DFT results

Mg2GaSi [Amm2] | r2SCAN | unit-cell volume: 153.4 Å³ | number of formula units Z: 2
TiMoSi3C5 [P3m1] | vdW-DF3-opt2 | conventional cell volume: 114.4 Å³ | number of formula units Z: 1 | volume per atom: 11.44 Å³
In2SeS [P3m1] | PBE+D3(BJ) | volume of the unit cell: 219.5 Å³ | number of formula units Z: 2
TiNi2Al5 [I4/mmm] | PET-OMat-S (machine-learned potential) | unit cell volume (Z = 2): 222.8 Å³
Ba2GeSe2TeS [Pm] | MACE-MPA-0 (machine-learned potential) | volume of the unit cell (14 atoms): 468.9 Å³
Y3IrO6 [R-3] | r2SCAN | unit cell volume (hexagonal axes): 809.4 Å³ | number of formula units Z: 6
Mg2Si2PAs3 [C2] | SevenNet-l3i5 (machine-learned potential) | unit cell volume: 373.0 Å³ | number of formula units Z: 2
Sc2Ni6Si [C2/m] | r2SCAN | unit cell volume: 225.9 Å³ | number of formula units Z: 2 | volume per atom: 12.55 Å³
NbRh3 [Pm-3m] | PBE | conventional cell volume (Z = 1): 58.92 Å³
Be2ThTe4 [Cccm] | r2SCAN | unit cell volume: 769.2 Å³ | number of formula units Z: 4
TeAsCl [P3m1] | PBEsol+D3(BJ) | unit-cell volume: 73.59 Å³ | number of atoms in the cell: 3 | volume per atom: 24.53 Å³
Ba3MgRh2O9 [P63/mmc] | r2SCAN | conventional cell volume (30 atoms): 406.8 Å³